With HSE06, we obtain for intermetallic MnFeAu₄Pd₃ (P1) a density of states within about 0.4 eV of the Fermi level of 0.288 states/eV per atom, a spin polarisation near the Fermi level of -15.44 % and a largest spin moment on one atom of 4.514 μB.
Calculations on intermetallic PrMgRh (Pnma) with r2SCAN yield a mean Bader charge (Pr) of 1.28 e, a mean Bader charge (Mg) of 1.37 e and a mean Bader charge (Rh) of -2.66 e.
Calculations on Zr2GaSb3 (P-4m2) with r2SCAN yield a bulk modulus of 97 GPa.
With r2SCAN, we obtain for potassium chromium arsenide (K₂Cr₃As₃) (Amm2) a formation energy of -0.45 eV/atom.
Calculations on Fm-3m Ag(100) on P4/nmm ZrS(001) with r2SCAN+rVV10 yield a work of separation of 0.98 J/m², a shortest distance across of 2.60 Å and a contact potential of 0.99 eV.
Calculations on Cu₂HfTeSeS (C2/m) with r2SCAN yield a highest phonon frequency of 315 cm-1, a highest longitudinal phonon frequency at gamma of 315 cm-1, a mean phonon frequency of 154 cm-1, a Debye temperature of the mean phonon frequency of 295 K, a widest phonon gap of 32 cm-1 and a zero point energy of 28.6 meV/atom.
With r2SCAN, we obtain for intermetallic La₂MgAu₃Ga₄ (P4̄m2) a reflectance (450 nm) of 50 %, a reflectance (550 nm) of 53 %, a reflectance (633 nm) of 54 % and a reflectance (650 nm) of 53 %.
With r2SCAN, we obtain for lanthanum cerium silicide (La₂CeSi₂) (P4/mbm) an energy above hull of 27 meV/atom, a cohesive energy of 4.92 eV/atom and a density of 5.71 g/cm³.
With MACE-MPA-0 (machine-learned potential), we obtain for O substituting for N (site 1 of 3) in HfZrCN (P3m1) (1 in 9) a substitution energy of -1.58 eV.
With r2SCAN+rVV10, we obtain for C₁₇H₁₄Cl₂O₃ (P1̄) an energy above hull of 257 meV/atom, a cohesive energy of 5.02 eV/atom and a density of 1.57 g/cm³.
With HSE06, we obtain for C₁₀H₁₀HgI₂N₄ (P1̄) a calculated band gap of 2.36 eV.
With HSE06, we obtain for a defect pair of Cl at an interstitial site and an As substitutional (Clᵢ–As_Si) in Si (remark: shallow levels aren't counted) a highest stable charge of 2 e and a lowest stable charge of 0 e.
With r2SCAN, we obtain for rubidium bismuth cadmium oxide (Rb₃BiCd₂O₆) (C2/m) a mean electron effective mass of 0.40 m_e.
Calculations on yttrium zirconium indium carbide (Y₂ZrInC) (P4/mmm) with r2SCAN yield an electrons per atom (filled shells, In 5p) of 2.6, a band centre from the Fermi level (filled shells, In 5p) of -1.71 eV, an electrons per atom (filled shells, C 2p) of 3.3 and a band centre from the Fermi level (filled shells, C 2p) of -2.63 eV.
Calculations on aeschynite-type YCrWO₆ with r2SCAN+U yield a bulk modulus of 181 GPa.
Calculations on C₁₀H₁₄O (Cmc2₁) with r2SCAN+rVV10 shifted to the HSE06 gap yield a refractive index at long wavelengths of 1.66, an electronic permittivity of 2.74, a refractive index at 589 nm of 1.67, a birefringence at long wavelengths of 0.027, a birefringence at 589 nm of 0.029 and a Abbe number of 65.
Calculations on a (0001)-oriented surface of rubidium lead chromium oxide (Rb₂PbCr₂O₈) (R3̄m) (Rb-terminated, with 3 O beneath, from the bulk band edges) with HSE06 yield a surface ionization energy of 5.20 eV.
Calculations on titanium iridium telluride (Ti₃IrTe₆) (R3̄) with r2SCAN yield a calculated band gap with spin-orbit coupling of 0.00 eV.
With r2SCAN, we obtain for CaTiSi2O7 (C2) an elastic constant (C46) of 8.9 GPa.
With PBE0, we obtain for K4Se3S (P3m1) a calculated smallest direct gap of 2.781 eV, a shear modulus (Hill average) of 9.19 GPa, a Young's modulus (Hill average) of 23.00 GPa, an elastic constant C11 of 34.00 GPa, an elastic constant C12 of 16.16 GPa and an elastic constant C13 of 6.95 GPa.
Calculations on KU2Te6 (Immm) with LDA yield a calculated band gap of 0.00 eV.
Calculations on In4SbTe3 (I4/mmm) with r2SCAN+rVV10 yield an electrons per atom (filled shells, In 5s) of 1.4, a band centre from the Fermi level (filled shells, In 5s) of -4.97 eV, an electrons per atom (filled shells, In 5p) of 1.6, an electrons per atom (filled shells, Sb 5s) of 1.6, a band centre from the Fermi level (filled shells, Sb 5s) of -9.18 eV and an electrons per atom (filled shells, Sb 5p) of 3.4.
Calculations on C₁₂H₁₀Br₂N₂ (P2₁/c) with r2SCAN+rVV10 yield a nearest neighbours (C–H) of 1.08 Å, a nearest neighbours (C–N) of 1.33 Å and a nearest neighbours (C–Br) of 1.99 Å.
Calculations on intermetallic NbIrCuIn (F4̄3m) with r2SCAN yield a bulk modulus of 197 GPa.